DFT results

Q: What does rVV10 give for ScGeSbTe<sub>4</sub> in R3m ((0001) biaxial strain, ε = -1.5%)?
A: The lowest q = 0 optical phonon frequency ν<sub>opt</sub> (minus sign if imaginary) is 32.81 cm⁻¹.

Task: estimate the r²SCAN result for AlCo<sub>4</sub>Ce in Cmmm.
Answer: formation energy from the elements -0.2 eV atom⁻¹

Q: What does r2SCAN+U give for Mn<sub>3</sub>B<sub>7</sub>O<sub>13</sub>F boracite?
A: The net spin moment is 0.0 μB/atom.

Task: estimate the r²SCAN result for Pd3PtSn in Pnma.
Answer: calculated band gap including spin-orbit coupling 0.00 eV

Task: estimate the r2SCAN+rVV10 result for Pd(001) on LaPO4(010) (monazite structure) (remark: this method failed a lab check: a work of adhesion's change between two substrates).
Answer: work of separation W<sub>sep</sub> 0.77 J m-2, adhesion work (no more than twice the surface energy of the metal) 0.77 J m-2 and contact angle 129 deg

Task: estimate the r²SCAN result for Ga2Si2O7 in P21/c.
Answer: calculated energy gap 4.6 eV

Q: What does r2SCAN+rVV10 give for UCsH<sub>2</sub>Cl<sub>8</sub> in P-1?
A: The magnitude of the spin contribution to the uranium magnetic moment in the presence of SOC is 1.00 μB and the total spin magnetic moment with spin-orbit coupling is 0.93 μB per formula unit.

Q: What does r2SCAN+U give for RhCoNiO<sub>4</sub> in P4<sub>1</sub>22 (at T = 600 K)?
A: The third-order force as a percentage of the second-order force for classical thermal displacements is 24, the 100 × τ<sub>4ph</sub>⁻¹/τ<sub>total</sub>⁻¹ for heat-carrying modes is 6 and the off-diagonal contribution to lattice thermal conductivity in percent is 7.

Task: estimate the HSE06 result for BPSe4 in I-4.
Answer: high-frequency dielectric constant ε<sub>∞</sub> 6.63, real part of the refractive index 2.57, Δn 0.018, reflectance in the transparent region below the gap 0.194 and clamped-ion polarisability 21.7 Å³ per formula unit

Task: estimate the r²SCAN result for Ti24W32C39 in R-3m.
Answer: density 11.59 g/cm³, formation energy ΔE<sub>cp</sub> relative to the most competing phases 12 meV per atom, cohesive energy E<sub>c</sub> 7.56 eV atom⁻¹ and density of states at the Fermi energy 0.28 per eV per atom

Task: estimate the MS1 result for ordered MoTe<sub>0.25</sub>S<sub>1.75</sub> in R3m.
Answer: calculated energy gap 1.1 eV

Q: What does rVV10 give for SnHf<sub>2</sub>S<sub>6</sub> in C2/m?
A: The formation energy from the elements is -1.3 eV atom⁻¹.

Task: estimate the r2SCAN+rVV10 result for Sn<sub>2</sub>Y<sub>6</sub>SbSe<sub>3</sub> in C2/m.
Answer: unscreened free-electron (Drude) plasma energy 3.17 eV, minimum Drude plasma frequency over polarization directions 3.05 eV, energy of the lowest plasmon mode 15.25 eV, fraction of incident sunlight absorbed by an opaque specimen 61 %, light transmittance τ<sub>v</sub> of a 10 nm layer 39 % and width of the hyperbolic region 0.00 eV

Q: What does HSE06 with spin–orbit coupling give for Al<sub>2</sub>InSb<sub>3</sub> in Cc?
A: The undoped Seebeck coefficient α at 900 K (scattering rate ∝ DOS) is 175 μV K⁻¹.

Task: estimate the r2SCAN+rVV10 result for TiSe<sub>2</sub>(0001) deposited on Cu<sub>2</sub>GeS<sub>3</sub>(010), fit 2.
Answer: minimum distance across the interface d<sub>min</sub> 2.88 Å and interfacial dipole energy 0.536 eV

Task: estimate the r2SCAN+U result for VSbO2Cl in P21/m.
Answer: per-atom electron population of the occupied O(2p) states 5.0, occupied O 2p band centre relative to the VBM -5.25 eV, per-atom electron population of the occupied Cl(3p) states 5.5 and occupied Cl 3p band centre relative to the VBM -4.12 eV

Task: estimate the r2SCAN+rVV10 with HSE06 band edges result for Ga<sub>Ag</sub> in chalcopyrite GaAgSe<sub>2</sub> (remark: further charges may be stable).
Answer: zero-phonon transition energy for hole capture by the q = +1 defect 0.96 eV, Franck-Condon shift d<sub>FC</sub> for capture of a hole by a center of charge +1 0.39 eV, mean phonon energy ħω for hole capture at q = +1 19 meV, HR factor S, lower limit (h⁺ capture, charge state +1) 20.5, ΔE<sub>b</sub> (classical, nonradiative hole capture, q = +1) 0.21 eV and PL peak position for radiative hole capture by the +1 charge state 0.57 eV

Q: What does r2SCAN+rVV10 give for Pm-3n Mo3Ge(100) on P42/ncm AuI(001) (remark: this method failed a lab check: work of separation)?
A: The work of separation W<sub>sep</sub> is 1.99 J m-2.

Q: What does HSE06+D3 give for γ-H<sub>4</sub>NBr (uniaxially strained by -0.75% along [100])?
A: The calculated energy gap is 5.7 eV.

Task: estimate the r²SCAN result for CoHf<sub>4</sub>C<sub>2</sub> in Cmcm.
Answer: bulk modulus B 181 GPa

Task: estimate the PET-OMat-S (machine-learned potential) result for Mg<sub>5</sub>Au in P-62m.
Answer: lowest q = 0 optical phonon frequency ν<sub>opt</sub> (minus sign if imaginary) 74.90 cm⁻¹

Task: estimate the r2SCAN+U result for CrAgP<sub>2</sub>O<sub>7</sub> in P2<sub>1</sub>/c.
Answer: Bader volume averaged over Ag sites 18.9 Å³, Bader volume averaged over Cr sites 7.7 Å³, Bader volume averaged over P sites 2.8 Å³ and Bader volume averaged over O sites 13.8 Å³

Q: What does r2SCAN with spin–orbit coupling give for holes in ZnAs in Pbca (remark: The undoped crystal's own electrons and holes change the coefficient by 10 μV/K or more up to 10¹⁸ per cm³ at 600 K and up to 10¹⁹ at 900 K, and the second set's often at heavier doping and lower temperature too. Those values hang on the gap, and on giving electrons and holes the same relaxation time. r2SCAN usually makes a gap too narrow. HSE06 gives these bands a gap of 0.90 eV)?
A: The thermopower S with 1e+18 carriers/cm³ at 300 K is 413 μV K⁻¹, the thermopower S with 1e+19 carriers/cm³ at 300 K is 222 μV K⁻¹ and the thermopower S with 1e+20 carriers/cm³ at 300 K is 77 μV K⁻¹.

Q: What does HSE06 give for the As<sub>Si</sub>-Sn<sub>Ge</sub> complex in zinc-blende Si<sub>0.5</sub>Ge<sub>0.5</sub> in F-43m (alloy with ordered site occupancy) (remark: As_Si–Sn_Ge(+1) can rearrange into a lower defect; shallow levels aren't counted)?
A: The lowest-energy charge state throughout the bandgap is 1 e.

Q: What does r²SCAN give for Te<sub>I</sub> (site 2 of 8) in 8H-CdI<sub>2</sub> in P3m1 (sublattice concentration 1/24)?
A: The net spin magnetization integrated over the cell is 1 μB and the highest spin magnetic moment among all atomic sites is 0.488 μB.

Q: What does r2SCAN+U give for NiAlIrO6 in P-31c?
A: The magnitude of the spin contribution to the nickel magnetic moment in the presence of SOC is 1.62 μB, the magnitude of the spin contribution to the iridium magnetic moment in the presence of SOC is 0.60 μB and the total spin magnetic moment with spin-orbit coupling is 0.34 μB per formula unit.

Task: estimate the r²SCAN result for ordered Ge<sub>0.8</sub>Sn<sub>0.2</sub> in C2/m.
Answer: volume per atom 25 Å³/atom

Q: What does HISS give for GaBiO<sub>3</sub> (11-20) in R-3 (10.3 Å thin film)?
A: The surface electron affinity is 2.8 eV.

Q: What does r2SCAN+SOC give for Pd<sub>2</sub>Ta in Immm (-2.25% strain along the [001] axis, no transverse cell relaxation)?
A: The electronic DOS in a window of about ±0.2 eV centered on the Fermi energy is 0.548 states/eV per atom, the mean magnitude of the group velocity on the Fermi surface is 5.312 10⁵ m/s, the E(ε) − E(0) is 9.470 meV per atom and the uniaxial stress (+ tensile, − compressive) is -9.073 GPa.

Q: What does r²SCAN give for GaRhCoFe in F-43m?
A: The bulk modulus B is 205 GPa.

Q: What does r2SCAN+U+rVV10 shifted to the HSE06 gap give for Cs3NiCl7 in P4/mbm?
A: The calculated absorption threshold measured from the band-gap energy is 0.05 eV, the direct optical absorption onset E<sub>onset</sub> at 10 μm⁻¹ is 2.56 eV, the α<sub>direct</sub> at λ = 589 nm is 3.9 per μm and the photovoltaic efficiency limit of a 0.5 μm film from direct optical transitions is 24.6 %.

Task: estimate the r²SCAN result for AuPd<sub>4</sub>Ba<sub>2</sub>Ge<sub>3</sub> in P-4m2.
Answer: reflectance at a wavelength of 450 nm 34 %, reflectance at a wavelength of 550 nm 52 %, reflectance at a wavelength of 633 nm 58 % and reflectance at a wavelength of 650 nm 59 %